Computed values

formula & space group & case & functional & remark & result \\
\hline
Ag2YSbS4 & P2/m & hole carriers & r²SCAN+SOC & The undoped crystal's own electrons and holes change the coefficient by 10 μV/K or more up to 10¹⁸ per cm³ at 600 K and up to 10¹⁹ at 900 K, and the second set's often at heavier doping and lower temperature too. Those values hang on the gap, and on giving electrons and holes the same relaxation time. r2SCAN usually makes a gap too narrow. HSE06 gives these bands a gap of 0.79 eV & peak relaxation-time-normalized power factor at 300 K with S at least 100 μV K⁻¹ in absolute value 20 ×10¹⁰ W/(m K² s) \\
MgCaSrSbP & Cmc2_1 & hole carriers & HSE06+SOC & - & maximum S²σ/τ at 300 K 7.1 ×10¹⁰ W/(m K² s); maximum S²σ/τ at 600 K 17 ×10¹⁰ W/(m K² s); maximum S²σ/τ at 900 K 30 ×10¹⁰ W/(m K² s) \\
Ca3AsN & Pm-3m & electrons & HSE06+SOC & - & maximum S²σ/τ at 300 K 5.4 ×10¹⁰ W/(m K² s); maximum S²σ/τ at 600 K 15 ×10¹⁰ W/(m K² s); maximum S²σ/τ at 900 K 28 ×10¹⁰ W/(m K² s) \\
GeIrTe & P2_1/c & hole carriers & r²SCAN+SOC & The undoped crystal's own electrons and holes change the coefficient by 10 μV/K or more up to 10¹⁸ per cm³ at 900 K, and the second set's often at heavier doping and lower temperature too. Those values hang on the gap, and on giving electrons and holes the same relaxation time. r2SCAN usually makes a gap too narrow. HSE06 gives these bands a gap of 1.32 eV & peak relaxation-time-normalized power factor at 300 K with S at least 100 μV K⁻¹ in absolute value 17 ×10¹⁰ W/(m K² s) \\
SO3 & P21/c & electrons & r²SCAN+SOC & - & maximum S²σ/τ at 300 K 3.6 ×10¹⁰ W/(m K² s); maximum S²σ/τ at 600 K 9.7 ×10¹⁰ W/(m K² s); maximum S²σ/τ at 900 K 16 ×10¹⁰ W/(m K² s) \\
InGeTaO6 & P-31c & electrons as charge carriers & r²SCAN+SOC & - & peak relaxation-time-normalized power factor at 300 K with S at least 100 μV K⁻¹ in absolute value 2.7 ×10¹⁰ W/(m K² s); peak relaxation-time-normalized power factor at 600 K with S at least 100 μV K⁻¹ in absolute value 25 ×10¹⁰ W/(m K² s) \\
Bi3ScS6 & R-3 & holes & r²SCAN+SOC & The undoped crystal's own electrons and holes change the coefficient by 10 μV/K or more up to 10¹⁸ per cm³ at 900 K, and the second set's often at heavier doping and lower temperature too. Those values hang on the gap, and on giving electrons and holes the same relaxation time. r2SCAN usually makes a gap too narrow. HSE06 gives these bands a gap of 1.78 eV & maximum S²σ/τ at 300 K 20 ×10¹⁰ W/(m K² s); maximum S²σ/τ at 600 K 25 ×10¹⁰ W/(m K² s); maximum S²σ/τ at 900 K 27 ×10¹⁰ W/(m K² s) \\
KNdPdO3 & C2/m & electrons & HSE & - & maximum S²σ/τ at 300 K 30 ×10¹⁰ W/(m K² s); maximum S²σ/τ at 600 K 51 ×10¹⁰ W/(m K² s); maximum S²σ/τ at 900 K 72 ×10¹⁰ W/(m K² s) \\